| crystal | space group | system | functional | remark | result |
|---|---|---|---|---|---|
| Zn3Mo2O9 | P21/m | Cl on O's site, site 2e at 0.58 0.25 0.16 | r²SCAN with HSE06 band edges | - | unpaired electron count at charge +1 0.00; unpaired electron count at charge 0 1 |
| CaLaY$_2$ | R$\bar{3}$m, No. 166 | - | DFT (r2SCAN) | - | bulk resistivity times mean free path along the axis where the product is largest 19.9 ×10⁻¹⁶ Ω m²; transport spin polarisation -14 % |
| BeCu$_2$SiS$_4$ | I$\bar{4}$2m, No. 121 | - | r²SCAN+D3(BJ) | - | E$_{form}$ -0.76 eV per atom |
| V$_8$Rh | I4/mmm, No. 139 | - | DFT (r2SCAN) | - | bare conduction-electron plasma energy E$_p$ 5.19 eV; smallest principal Drude plasma energy ħω_p 4.45 eV; lowest plasmon energy ħω_pl 10.53 eV; −Re(ε)/Im(ε) at a wavelength of 633 nm 0.18; opaque-surface solar absorptance α$_{sol}$ 35 %; visible transmittance T$_{vis}$ at a film thickness of 10 nm 18 % |
| AgMnRhCl$_6$ | P$\bar{3}$1c, No. 163 | - | r²SCAN+U | - | distance to the convex hull 11 meV/atom; ρ 3.93 g/cm3 |
| Y$_2$MnSi | Amm2, No. 38 | - | DFT (r2SCAN) | - | shortest Mn–Si distance 2.55 angstrom; shortest Y–Si distance 3.02 angstrom; shortest Y–Mn distance 3.03 angstrom |
| Sr$_2$MgBiSb | Cmc2$_1$, No. 36 | $\mathrm{O_{Bi}}$ center | r²SCAN+rVV10 with HSE06 band edges | - | (+/0) CTL above the VBM 0.80 eV; (+/0) CTL below the CBM 0.38 eV; (0/−) CTL above the VBM 1.16 eV; (0/−) CTL below the CBM 0.02 eV |
| Cu$_3$Mn$_4$S$_8$ | Cm, No. 8 | - | hybrid DFT (HSE06) | - | calculated VBM–CBM gap 0.00 eV |
| pyrite-type MnTe$_2$ | Pa$\bar{3}$, No. 205 | - | r²SCAN+rVV10 | - | density of states at the Fermi energy 0.053 per eV per atom |
| (100)-oriented MgHg$_2$S$_3$ surface | Cmc2$_1$, No. 36 | film thickness 6.1 Å | hybrid DFT (HSE06) | - | average nearest-neighbor distance 2.433 angstrom; slab thickness d between the centres of the outermost atoms 4.189 angstrom; minimum nearest-neighbour distance 2.419 angstrom |
| ZrRu (100) [Pm$\bar{3}$m]/MgO (100) [Fm$\bar{3}$m] interface | - | - | r²SCAN+rVV10 | - | closest atomic contact across the interface 2.36 angstrom; interface dipole 1.43 eV |
| Al$_2$Se$_3$S$_2$ | Cm, No. 8 | - | MACE-MPA-0+D3(BJ) (machine-learned potential) | - | volume 23.6 A^3/atom |
| C2N4O4S3 | C2/c | at 3 GPa | rVV10 | - | calculated lowest direct band-gap energy E$_{dir}$ 1.393 eV |
| C$_{14}$H$_{14}$CdN$_2$O$_5$S$_2$ | C2/c, No. 15 | - | r²SCAN+rVV10 | - | V$_{zz}$(N) -6.71 ×10²¹ V/m²; N-site field-gradient asymmetry parameter 0.04; unsigned quadrupole coupling constant (QCC) of N 3.32 MHz; highest N NQR frequency 2.52 MHz; V$_{zz}$(Cd) -8.06 ×10²¹ V/m²; Cd-site field-gradient asymmetry parameter 0.33 |
| Ni$_8$Ge$_2$Sb | C2/m, No. 12 | - | DFT (r2SCAN) | - | DOS at E$_F$ with SOC 0.64 per eV per atom |
| Ba$_2$SrCoSe$_6$ | Fm$\bar{3}$m, No. 225 | - | TM | doubtful: it includes the strain energy of another functional's geometry | E$_{form}$ -1.10 eV per atom |